Calculated properties

post-perovskite CaIrO3
functional: r²SCANh
spin moment of iridium: 0.46 μ_B